First-principles data

formula, symmetry, theory, remark, result
Nb-In-Bi compound Nb₃InBi, P6̄m2, r2SCAN+rVV10, -, unit cell volume 111.3 Å³; number of atoms in the cell 5
Pd-Cu compound PdCu₅, P6̄2m, DFT-HSE06, -, unit cell volume (Z = 1) 75.47 Å³
B2 ScPd, -, AM05, -, unit cell volume (2 atoms) 34.88 Å³
hafnium zirconium carbide (HfZrC₂), P4/mmm, SevenNet-0 (machine-learned potential), -, unit cell volume 51.49 Å³; number of formula units Z 1
Ba2RuN2, I4/mmm, MS-B86bl, -, unit cell volume (Z = 2) 230.2 Å³
indium gallium aluminum phosphide (InGa₂AlP₄), Amm2, PET-MAD-S 1.6 (machine-learned potential), -, unit cell volume 690.7 Å³; number of formula units Z 4; volume per atom 21.59 Å³
Mo-W-Pt compound MoWPt₈, P4/m, OFR2, -, unit cell volume 150.5 Å³; number of formula units Z 1; volume per atom 15.05 Å³
cobalt ruthenium chromium oxide (CoRuCrO₄), Imma, PBE+U, -, unit cell volume (28 atoms) 305.5 Å³
zirconium niobium carbide (ZrNb₃C₃), R3m, DFT-r2SCAN, -, "unit cell volume (hexagonal axes, Z = 3) 273.3 Å³"
yttrium ruthenium silicide (Y₂RuSi₂), C2/m, DFT-r2SCAN, -, unit cell volume (20 atoms) 395.4 Å³; volume per atom 19.77 Å³
tungsten technetium cobalt boride (WTcCo₂B₂), Pmc2₁, DFT-r2SCAN, -, unit cell volume 118.8 Å³; number of formula units Z 2; volume per atom 9.900 Å³
Sr-Ag-Ga compound Sr₂AgGa, Amm2, BEEF-vdW, doubtful: it relaxed to a cell whose proportions differ from the given one's by over 8%, unit cell volume 262.1 Å³; number of formula units Z 2; volume per atom 32.76 Å³